We ran HSE06 on La2Ga2O2Se3S (space group Pmc21) and found that its volume of the conventional unit cell (20 atoms) is 398.0 Å³.
When NiCu$_{4}$In$_{3}$ (space group P3m1, no. 156) is calculated with PBEsol, the unit cell volume (Z = 1) is 128.1 Å³.
When ZrTaCN (space group P4/mmm, no. 123) is calculated with PBEsol, the conventional cell volume (Z = 1) is 45.71 Å³ and the volume per atom is 11.43 Å³.
When YRhAuCu (space group Pmmm, no. 47) is calculated with rev-vdW-DF2, the cell volume V is 67.60 Å³ and the number of formula units Z is 1.
We ran PET-OMAD-S (machine-learned potential) on Al₂GaInBAs₅ (space group Cm) and found that its unit cell volume (20 atoms) is 432.9 Å³ and its volume per atom is 21.65 Å³.
When ordered W$_{0.5}$Mo$_{0.5}$Se$_{2}$ (space group P$\bar{3}$m1, no. 164) is calculated with optB88-vdW, the volume of the unit cell (12 atoms) is 257.2 Å³ and the volume per atom is 21.43 Å³.
We ran PBEsol on HgGa$_{2}$S$_{4}$ (space group Aem2, no. 39) and found that its unit cell volume is 619.6 Å³, its number of atoms in the cell is 28 and its volume per atom is 22.13 Å³.
When Pd$_{3}$Cd (space group R$\bar{3}$m, no. 166) is calculated with r2SCAN, the conventional cell volume (hexagonal axes) is 190.3 Å³ and the number of formula units Z is 3.
We ran PW91 on Nb$_{3}$Ta$_{3}$PtAl (space group R3, no. 146) and found that its conventional cell volume (hexagonal axes, 24 atoms) is 420.8 Å³.
We ran CHGNet 0.3.0 (machine-learned potential) on Mn$_{4}$GaAlB$_{4}$ (space group C2/m, no. 12) and found that its conventional cell volume is 188.3 Å³, its number of formula units Z is 2 and its volume per atom is 9.417 Å³.
We ran r2SCAN on bcc Mo and found that its unit cell volume (2 atoms) is 31.30 Å³.
When Mg2ZrS3O (space group Cm) is calculated with MACE-MPA-0 (machine-learned potential), the unit cell volume (Z = 2) is 299.8 Å³.
When TaW2C2 (space group Immm) is calculated with HSE06, the unit cell volume is 119.0 Å³ and the number of formula units Z is 2.
We ran PET-MAD-S 1.6 (machine-learned potential) on In4Te2SeS (space group I-4m2) and found that its cell volume is 433.3 Å³ and its number of formula units Z is 2.
We ran PBEsol on Pb$_{2}$Mg$_{2}$S$_{3}$Se (space group R3m, no. 160) and found that its unit cell volume (hexagonal axes, 24 atoms) is 532.6 Å³.
We ran optB86b-vdW on HfSn$_{2}$S$_{4}$Se$_{2}$ (space group P$\bar{3}$m1, no. 164) and found that its unit-cell volume is 214.2 Å³, its number of formula units Z is 1 and its volume per atom is 23.81 Å³.
We ran PBE on LiBiO$_{2}$ (space group R$\bar{3}$m, no. 166) and found that its cell volume V (hexagonal axes) is 166.0 Å³, its number of formula units Z is 3 and its volume per atom is 13.84 Å³.
When Zn2P2S6 (space group C2/m) is calculated with r2SCAN+rVV10, the cell volume V is 395.8 Å³ and the number of atoms in the cell is 20.
We ran r2SCAN+rVV10 on Cd$_{3}$BeS$_{4}$ (space group Pmn2$_{1}$, no. 31) and found that its unit cell volume is 348.6 Å³ and its number of atoms in the cell is 16.
When CaZnAsCl (space group R$\bar{3}$m, no. 166) is calculated with rVV10, the unit cell volume (hexagonal axes, Z = 6) is 567.8 Å³.
When FeCo$_{2}$Pt$_{5}$Ni$_{2}$ (space group P4/mmm, no. 123) is calculated with SevenNet-l3i5 (machine-learned potential), the cell volume (10 atoms) is 131.9 Å³.
When Zr$_{4}$O$_{2}$SbS (space group P$\bar{6}$m2, no. 187) is calculated with PBEsol, the unit cell volume (8 atoms) is 125.7 Å³.
We ran r2SCAN on LiCuRu2O6 (space group Cm) and found that its cell volume V is 279.0 Å³, its number of formula units Z is 2 and its volume per atom is 13.95 Å³.
When RbNaSc$_{2}$S$_{4}$ (space group P$\bar{6}$m2, no. 187) is calculated with HSE06, the unit-cell volume (8 atoms) is 178.3 Å³.